First-principles data

r2SCAN+rVV10 predicts that amorphous Si21In11Te68 (remark: a learned potential made the glass) has a harmonic heat capacity at 500 K of 0.232 kJ/(kg K) and a harmonic heat capacity at 600 K of 0.233 kJ/(kg K).
r2SCAN+rVV10 gives a-(In2O3)0.61(Ga2O3)0.39 (remark: a learned potential made the glass) a harmonic heat capacity at 100 K of 0.177 kJ/(kg K), a harmonic heat capacity at 150 K of 0.258 kJ/(kg K), a harmonic heat capacity at 200 K of 0.320 kJ/(kg K), a harmonic heat capacity at 250 K of 0.366 kJ/(kg K), a harmonic heat capacity at 300 K of 0.399 kJ/(kg K) and a harmonic heat capacity at 400 K of 0.441 kJ/(kg K).
r2SCAN+rVV10 predicts that amorphous Si89Ca11 oxynitride with 27% N (remark: a learned potential made the glass) has a harmonic heat capacity at 500 K of 0.948 kJ/(kg K) and a harmonic heat capacity at 600 K of 1.01 kJ/(kg K).
r2SCAN+rVV10 gives a-Ge15Te35Se50 (remark: a learned potential made the glass) a harmonic heat capacity at 100 K of 0.195 kJ/(kg K), a harmonic heat capacity at 150 K of 0.225 kJ/(kg K), a harmonic heat capacity at 200 K of 0.240 kJ/(kg K), a harmonic heat capacity at 250 K of 0.247 kJ/(kg K), a harmonic heat capacity at 300 K of 0.251 kJ/(kg K) and a harmonic heat capacity at 400 K of 0.256 kJ/(kg K).
r2SCAN+rVV10 gives amorphous Hf64Sc28Zr8 oxynitride with 22% N (remark: a learned potential made the glass) a harmonic heat capacity at 100 K of 0.130 kJ/(kg K), a harmonic heat capacity at 150 K of 0.196 kJ/(kg K), a harmonic heat capacity at 200 K of 0.249 kJ/(kg K), a harmonic heat capacity at 250 K of 0.288 kJ/(kg K), a harmonic heat capacity at 300 K of 0.316 kJ/(kg K) and a harmonic heat capacity at 400 K of 0.352 kJ/(kg K).
r2SCAN+rVV10 predicts that a-Hf0.59La0.32Sr0.09O1.065N0.457 (remark: a learned potential made the glass) has a harmonic heat capacity at 500 K of 0.317 kJ/(kg K) and a harmonic heat capacity at 600 K of 0.325 kJ/(kg K).
r2SCAN meta-GGA predicts that Mo62Si10B28 amorphous alloy (remark: a learned potential made the glass) has a harmonic heat capacity at 100 K of 0.157 kJ/(kg K), a harmonic heat capacity at 150 K of 0.223 kJ/(kg K), a harmonic heat capacity at 200 K of 0.266 kJ/(kg K), a harmonic heat capacity at 250 K of 0.296 kJ/(kg K), a harmonic heat capacity at 300 K of 0.316 kJ/(kg K) and a harmonic heat capacity at 400 K of 0.340 kJ/(kg K).
r2SCAN+rVV10 gives amorphous Al50Y38Zr12 oxide (remark: a learned potential made the glass) a harmonic heat capacity at 100 K of 0.201 kJ/(kg K), a harmonic heat capacity at 150 K of 0.321 kJ/(kg K), a harmonic heat capacity at 200 K of 0.419 kJ/(kg K), a harmonic heat capacity at 250 K of 0.494 kJ/(kg K), a harmonic heat capacity at 300 K of 0.550 kJ/(kg K) and a harmonic heat capacity at 400 K of 0.625 kJ/(kg K).
r2SCAN meta-GGA gives W40Ni25B10P25 amorphous alloy (remark: a learned potential made the glass) a harmonic heat capacity at 500 K of 0.244 kJ/(kg K) and a harmonic heat capacity at 600 K of 0.248 kJ/(kg K).
r2SCAN+rVV10 gives a-Ge32Sb32Se36 (remark: a learned potential made the glass) a harmonic heat capacity at 500 K of 0.271 kJ/(kg K) and a harmonic heat capacity at 600 K of 0.272 kJ/(kg K).
r2SCAN+rVV10 predicts that amorphous Ge46In16Se38 (remark: a learned potential made the glass) has a harmonic heat capacity at 100 K of 0.215 kJ/(kg K), a harmonic heat capacity at 150 K of 0.256 kJ/(kg K), a harmonic heat capacity at 200 K of 0.275 kJ/(kg K), a harmonic heat capacity at 250 K of 0.285 kJ/(kg K), a harmonic heat capacity at 300 K of 0.291 kJ/(kg K) and a harmonic heat capacity at 400 K of 0.297 kJ/(kg K).
r2SCAN+rVV10 predicts that a-Ge7As7Sb23Te63 (remark: a learned potential made the glass) has a harmonic heat capacity at 500 K of 0.208 kJ/(kg K) and a harmonic heat capacity at 600 K of 0.209 kJ/(kg K).
r2SCAN+rVV10 gives amorphous 68.4SiO2·23Al2O3·8.6B2O3 (remark: a learned potential made the glass) a harmonic heat capacity at 100 K of 0.266 kJ/(kg K), a harmonic heat capacity at 150 K of 0.425 kJ/(kg K), a harmonic heat capacity at 200 K of 0.560 kJ/(kg K), a harmonic heat capacity at 250 K of 0.674 kJ/(kg K), a harmonic heat capacity at 300 K of 0.769 kJ/(kg K) and a harmonic heat capacity at 400 K of 0.912 kJ/(kg K).